First-principles data

Calculations on Mo1 Nb6 Rh1 (Cmmm, No. 65) with HISS yield a volume of the unit cell (16 atoms) of 268.3 Å³ and a volume per atom of 16.77 Å³.